Simulation summary

| compound | space group | system | functional | remark | result |
|---|---|---|---|---|---|
| In4SnSe4 | Pa-3 | interstitial nickel | r2SCAN, against HSE06's band edges | - | defect's donor level, below the conduction-band bottom 0.54 eV; defect's deepest level, from the nearer band edge 0.54 eV |
| Zn3TeS2 | Cc | iron incorporated on the zinc sublattice | r2SCAN, against HSE06's band edges | - | defect's donor level, below the conduction-band bottom 2.04 eV; defect's acceptor level, above the valence-band top 2.14 eV; defect's deepest level, from the nearer band edge 0.53 eV |
| Bi2Al4O9 | Pbam | Be on Al's site | r2SCAN, against HSE06's band edges | - | defect's donor level, below the conduction-band bottom 3.65 eV |
| disilicon dinitride oxide | Cmc21 | interstitial zinc | r2SCAN, against HSE06's band edges | - | defect's donor level, below the conduction-band bottom 3.13 eV; defect's acceptor level, above the valence-band top 5.86 eV; defect's deepest level, from the nearer band edge 3.13 eV |
| Sc2In4O9 | P-3c1 | interstitial aluminum | a hydrogen-like model (on r2SCAN's band mass) | a hydrogen-like estimate | defect's donor level, below the conduction-band bottom 0.02 eV; defect's deepest level, from the nearer band edge 0.20 eV |
| Y2ScN3 | P-3m1 | interstitial magnesium | a hydrogen-like model (on r2SCAN's band mass) | a hydrogen-like estimate | defect's donor level, below the conduction-band bottom 0.00 eV; defect's deepest level, from the nearer band edge 0.00 eV |
| In2Si2O7 | C2/m | interstitial Li | r2SCAN, against HSE06's band edges | - | defect's donor level, below the conduction-band bottom 0.22 eV; defect's deepest level, from the nearer band edge 0.22 eV |
| PbSnTe2 | R-3m | interstitial bromine | r2SCAN+rVV10, against HSE06's band edges | - | defect's donor level, below the conduction-band bottom 0.49 eV; defect's acceptor level, above the valence-band top 0.16 eV; defect's deepest level, from the nearer band edge 0.16 eV |
| GaB4As5 | I-4 | interstitial hydrogen | r2SCAN+rVV10, against HSE06's band edges | - | defect's donor level, below the conduction-band bottom 1.17 eV; defect's acceptor level, above the valence-band top 0.86 eV; defect's deepest level, from the nearer band edge 0.86 eV; formation energy of interstitial H⁺ at the valence-band top 1.84 eV |
| GeSe2 | Fdd2 | interstitial Na | r2SCAN, against HSE06's band edges | relaxed again to a volume 10% larger than its try's | defect's donor level, below the conduction-band bottom 0.51 eV; defect's deepest level, from the nearer band edge 0.51 eV |
| ZnGaAlO4 | Imma | N on O's site | r2SCAN, against HSE06's band edges | - | defect's donor level, below the conduction-band bottom 3.77 eV; depth of N's deepest level 2.17 eV; defect's acceptor level, above the valence-band top 2.17 eV |
| ordered Mg0.8Cd0.2Se | P3m1 | antimony incorporated on the selenium sublattice | r2SCAN+rVV10, against HSE06's band edges | - | defect's donor level, below the conduction-band bottom 1.99 eV; defect's acceptor level, above the valence-band top 1.35 eV; defect's deepest level, from the nearer band edge 1.27 eV |